tetragonal AuMg₅Rh₄ (P4/mmm, #123) | r²SCAN | ratio of absorption cross-section to particle volume for a small sphere suspended in water at wavelengths of 400 to 700 nm 23 μm²/μm³ | ratio of absorption cross-section to particle volume for a small sphere suspended in water at wavelengths of 700 to 1350 nm 5.0 μm²/μm³
rhombohedral Al₄AuGdGe₂ (R3̄m, #166) | r²SCAN | ratio of absorption cross-section to particle volume for a small sphere suspended in water at wavelengths of 400 to 700 nm 10 μm²/μm³ | ratio of absorption cross-section to particle volume for a small sphere suspended in water at wavelengths of 700 to 1350 nm 5.6 μm²/μm³
orthorhombic CuRhTi₄ (Cmmm, #65) | r²SCAN | ratio of absorption cross-section to particle volume for a small sphere suspended in water at wavelengths of 400 to 700 nm 15 μm²/μm³ | ratio of absorption cross-section to particle volume for a small sphere suspended in water at wavelengths of 700 to 1350 nm 3.8 μm²/μm³